Simulation summary

When a film of a-Nb0.6Si0.4O1.4N0.6 on GaN is calculated with r2SCAN with hybrid band edges (remark: a learned potential made the glass), the hole barrier is 0.351 eV.
We ran r²SCAN on tetragonal Ru3MoTi4 in P4/mmm and found that its permittivity at 633 nm (ε1) is 11 and its permittivity at 633 nm (ε2) is 37.
When monoclinic NpMgBr6 in C2/m is calculated with HSE06, the calculated least direct gap is 2.83 eV.
We ran r²SCAN on tetragonal CrLi7N4 in P42/nmc and found that its mean Bader charge (Li) is 0.86 e, its mean Bader charge (Cr) is 1.64 e and its mean Bader charge (N) is -1.91 e.
When monoclinic ordered Na0.75Li0.25O in Cm is calculated with HSE06, the volume is 12.9 Å³/atom.
When Mg14CuSb in P-6m2 is calculated with r²SCAN, the colour CIELAB (L*) is 94, the colour CIELAB (a*) is 0.00, the colour CIELAB (b*) is 0.00 and the colour CIELAB (C*) is 0.00.
We ran vdW-DF2 on KPrS2 in R-3m (-1.6% biaxial strain in the (0001) plane) (remark: doubtful: the cells may be in different spin or electronic states, so their differences needn't come from the stated change) and found that its density of states within about 0.2 eV of the Fermi level is 1.585 states/eV per atom and its mean Fermi velocity is 0.542 10⁵ m/s.
When hexagonal TiAmSi3O9 in P-6c2 is calculated with r2SCAN+U, the mean Bader basin volume (Am) is 22.9 Å³, the mean Bader basin volume (Ti) is 7.0 Å³, the mean Bader basin volume (Si) is 2.8 Å³ and the mean Bader basin volume (O) is 15.5 Å³.
When GeTe(100) (Fm-3m) deposited on PbSe(100) (Fm-3m) is calculated with r2SCAN+rVV10, the work of separation is 0.604 J/m² and the shortest distance across is 2.88 Å.
We ran PBEsol on tetragonal GaInLi2S4 in I-4 and found that its lattice constant a is 5.609 Å, its lattice constant c is 10.70 Å, its density is 3.224 g/cm³, its mean distance to the nearest neighbour is 2.337 Å and its mean distance from Li to its 4 nearest neighbours is 2.415 Å.
When triclinic Cs2Al2O9As2 in P-1 (at T = 300 K) is calculated with r²SCAN, the frequency below which heat is carried (90%) is 377 cm-1.
When triclinic potassium europium double molybdate in P-1 is calculated with r²SCAN, the rms displacement along one axis at 298 K (K) is 0.123 Å, the rms displacement along one axis at 298 K (Eu) is 0.083 Å, the rms displacement along one axis at 298 K (Mo) is 0.088 Å and the rms displacement along one axis at 298 K (O) is 0.112 Å.
We ran r²SCAN on orthorhombic AuKCO3 in Ibca and found that its field gradient Vzz (K) is 1.58 ×10²¹ V/m², its field gradient's asymmetry (K) is 0.13, its quadrupole coupling size (K) is 2.30 MHz, its highest NQR line (K) is 1.15 MHz and its field gradient's asymmetry (C) is 0.33.
We ran r2SCAN+rVV10 on orthorhombic MnZnBaSe3 in Cmcm and found that its mean Bader charge (Ba) is 1.45 e, its mean Bader charge (Zn) is 0.76 e, its mean Bader charge (Mn) is 1.20 e and its mean Bader charge (Se) is -1.14 e.
We ran HSE06 on hexagonal ordered Mg0.5Zn1.5Ag in P6/mmm and found that its bulk modulus is 74 GPa.
We ran r2SCAN+U+rVV10 on tetragonal MnTl2CsCl5 in I4/mcm (remark: without LO-TO splitting) and found that its highest zone-center phonon frequency is 302 cm-1.
When monoclinic CuBa2As2 in C2/m is calculated with r2SCAN+rVV10, the bulk over shear modulus is 1.62, the longitudinal sound speed is 3.94 km/s, the transverse sound speed is 2.29 km/s, the mean sound speed is 2.55 km/s, the Debye temperature is 250 K and the minimum lattice thermal conductivity is 0.52 W/(m K).
We ran HSE06 on Pb2WTiO6 in C2/m and found that its density of states within about 0.2 eV of the Fermi level is 0.328 states/eV per atom, its shear modulus (Hill average) is 32.90 GPa, its Young's modulus (Hill average) is 93.56 GPa, its Poisson's ratio (Hill average) is 0.422, its longitudinal speed of sound in a polycrystal is 4.958 km/s and its transverse speed of sound in a polycrystal is 1.823 km/s.
When rhombohedral IrNi in R-3m is calculated with r²SCAN, the field gradient Vzz (Ni) is 1.41 ×10²¹ V/m², the field gradient's asymmetry (Ni) is 0.00, the quadrupole coupling size (Ni) is 5.52 MHz and the highest NQR line (Ni) is 2.76 MHz.
We ran DD-RSH-CAM on Mg on C's site in C in Fd-3m and found that its transition level above valence band (+1/0) is 1.64 eV, its transition level below conduction band (+1/0) is 3.93 eV, its transition level above valence band (0/-1) is 2.34 eV, its transition level below conduction band (0/-1) is 3.23 eV, its transition level above valence band (-1/-2) is 3.20 eV and its transition level below conduction band (-1/-2) is 2.37 eV.
When hexagonal Ni6NbTi in P-6m2 is calculated with r²SCAN, the colour CIELAB (L*) is 84, the colour CIELAB (a*) is -1, the colour CIELAB (b*) is 0.00 and the colour CIELAB (C*) is 1.
When cubic RuFe2Nb in F-43m is calculated with r²SCAN, the unscreened plasma energy of free electrons is 2.97 eV, the lowest plasmon is 9.96 eV, the sunlight absorbed by an opaque piece is 38 %, the daylight through a 10 nm film is 15 % and the mean interband ε2 from 800 to 2500 nm is 59.
When p-type transport in orthorhombic beryllium dibromide in Ibam is calculated with HSE06 + spin-orbit coupling, the highest power factor over relaxation time (300 K) is 18 ×10¹⁰ W/(m K² s), the highest power factor over relaxation time (600 K) is 27 ×10¹⁰ W/(m K² s) and the highest power factor over relaxation time (900 K) is 28 ×10¹⁰ W/(m K² s).
When Pna21 MgSiN2(100) on I-42d CuInSe2(110), fit 2 is calculated with r2SCAN+rVV10, the work of separation is 1.02 J/m², the shortest distance across is 1.96 Å and the interface dipole is -0.771 eV.
When trigonal BaGeTeO6 in P-31c (at T = 600 K) is calculated with r²SCAN, the lattice thermal conductivity within one 100 nm grain (a) is 4.2 W/(m K), the lattice thermal conductivity within one 100 nm grain (b) is 4.2 W/(m K) and the lattice thermal conductivity within one 100 nm grain (c) is 1.7 W/(m K).
We ran r²SCAN on the (100) surface plane of triclinic Hf3AgBa16O24 in P-1 and found that its surface energy is 0.79 J/m2.
When a nitrogen atom occupying a sulfur lattice site in orthorhombic Sr3TeS2 in Immm is calculated with r2SCAN+rVV10 with HSE06 band edges, the unpaired electrons (charge +1) is 2, the unpaired electrons (charge 0) is 1 and the unpaired electrons (charge -1) is 0.00.
When SrFeF6 in P-1 is calculated with HSE06, the calculated band gap is 1.98 eV.
When a barium atom occupying a hafnium lattice site next to an indium atom occupying a hafnium lattice site in baddeleyite-type hafnium(IV) oxide is calculated with HSE06 (remark: shallow levels aren't counted), the lowest stable charge is -3 e.
When tetragonal Sn4Pd15Ti in P4/mmm is calculated with r²SCAN, the interband ε2 (0.5 eV) is 52, the interband ε2 (0.75 eV) is 48, the interband ε2 (1 eV) is 46, the interband ε2 (1.25 eV) is 51, the interband ε2 (1.5 eV) is 48 and the interband ε2 (2 eV) is 36.
We ran r²SCAN on hexagonal InNiSc in P-62m and found that its interband ε2 (3 eV) is 14 and its interband ε2 (5 eV) is 5.9.
When orthorhombic NiFe13 in Amm2 (+1.5% (100) biaxial strain) is calculated with PET-OMat-S (machine-learned potential), the energy relative to the unstrained cell is 5.735 meV/atom and the mean in-plane stress, positive in tension is 5.535 GPa.